Calculated properties

[r²SCAN+rVV10] cubic ScAl₃(111) on top of rhombohedral Bi₂Te₂Se(0001): closest atomic contact across the interface = 2.88 Å
[r2SCAN meta-GGA] Mg₂PtZn₆ (space group P-3m1): reflectivity (450 nm) = 69 %, reflectivity (550 nm) = 70 %, reflectivity (633 nm) = 75 %, reflectivity (650 nm) = 76 %
[DFT (PBEsol)] Ca₂PaB₆C₆ (space group Pbam) (remark: the magnetic order is undecided): largest site-resolved magnetic moment = 0.20 μB, magnetisation μ0M = 0.03 T, abs((N_↑ − N_↓)/(N_↑ + N_↓)) at EF = 9 %, energy of the lowest non-ferromagnetic order relative to the ferromagnetic state = 0.0 meV per magnetic atom
[r2SCAN meta-GGA] Ti2Ta2Nb5 (space group P-1): elastic constant C45 = 4.9 GPa, elastic constant C46 = -5.2 GPa, elastic constant C56 = 0.9 GPa
[r²SCAN+U shifted to the HSE06 gap] ZnCoF₅ (space group P-1): long-wavelength refractive index = 1.60, ε∞ = 2.57, real part of the complex refractive index at 589 nm = 1.63, long-wavelength refractive-index anisotropy = 0.179, refractive-index anisotropy at 589 nm = 0.209, Vd = 25
[r²SCAN+rVV10] BiFeO3 (space group P4mm), +1.5% uniaxial strain along [100]: net magnetic moment μ = 0.00 Bohr magnetons per atom; vs measured: BiFeO3 (perovskite): saturation moment per atom = 0.01 μB (in a saturating field, 5 K, weak ferromagnetism of canted antiferromagnet, epitaxial film, SQUID magnetometry)
[optPBE-vdW] YZr₂Al (space group P4/mmm): lowest q = 0 optical phonon frequency ν_opt (minus sign if imaginary) = 132.2 cm-1
[r2SCAN meta-GGA] SrZn12 (space group I4/mmm): bare conduction-electron plasma energy Ep = 5.92 eV, lowest bare plasma energy over all polarisations = 5.00 eV, lowest plasmon frequency = 11.59 eV, plasmonic figure of merit −ε′/ε″ at 633 nm = 0.61, solar energy absorption of an opaque layer = 24 %, light transmittance τv of a 10 nm layer = 12 %
[r2SCAN meta-GGA] La₂NiPtN (space group P2₁/m): V/N = 20.1 Å3/atom
[r2SCAN meta-GGA] TiZnAl₆ (space group P4/mmm): real relative permittivity (n² − k²) at 633 nm = -11, ε2 at 633 nm = 41
[r²SCANh] antimony telluroiodide (space group C2/m), geometry optimized at the r²SCAN+rVV10 level: calculated direct gap Eg^dir = 1.71 eV
[derived from AMSET without the carriers' screening of phonons (r²SCAN's bands fitted to HSE06's, with spin-orbit coupling), and from the phonons' Boltzmann equation (r²SCAN+rVV10)] Cu2AlBSe4 (space group I-4): peak p-type ZT at 600 K with the lattice thermal conductivity scaled from 300 K = 0.338
[r2SCAN meta-GGA] Ge(SeO3)2 (space group P21/c): Pugh's ratio B/G = 1.51, longitudinal sound velocity vL = 4.42 km s⁻¹, vt = 2.62 km s⁻¹, mean acoustic wave velocity = 2.90 km s⁻¹, Debye temperature θD = 357 K, glass limit of κ_lat = 0.92 W m-1 K-1
[HSE06+SOC] SiGe (Ge fraction 0.15625)–SiGe (Ge fraction 0.5) heterointerface, (110) orientation, at the in-plane lattice constant of Si: conduction band lineup (Si₀.₅Ge₀.₅ measured from Si₀.₈₄₃₇₅Ge₀.₁₅₆₂₅) = 0.068 eV, valence band lineup (Si₀.₈₄₃₇₅Ge₀.₁₅₆₂₅ measured from Si₀.₅Ge₀.₅) = -0.368 eV, calculated bandgap of Si₀.₈₄₃₇₅Ge₀.₁₅₆₂₅ = 0.993 eV, calculated bandgap of Si₀.₅Ge₀.₅ = 0.693 eV
[r²SCAN+SOC] LiTbGe (space group P-62m), holes (remark: The undoped crystal's own electrons and holes change the coefficient by 10 μV/K or more up to 10²⁰ per cm³ at 300 K, up to 10²⁰ at 600 K and up to 10²¹ at 900 K, and the second set's often at heavier doping and lower temperature too. Those values, of which some even have their sign reversed, hang on the overlap, and on giving electrons and holes the same relaxation time. r2SCAN can close a real gap. In the DFT code and without spin-orbit coupling, HSE06 gives these bands no gap): S (300 K, doping 1e+18 cm⁻³) = -44 uV/K, S (300 K, doping 1e+19 cm⁻³) = -38 uV/K, S (300 K, doping 1e+20 cm⁻³) = 47 uV/K, S (300 K, doping 1e+21 cm⁻³) = 37 uV/K
[RPA@r²SCAN] indium antimonide (space group P-6m2): E_form = 0.13 eV/atom; vs measured: InSb (F-43m): formation enthalpy = -30.5 kJ/mol (298.15 K)